Calculated properties

According to r2SCAN+rVV10, InZnAgSe$_{3}$ in Cm has a splitting of the top two valence bands of 0.37 eV.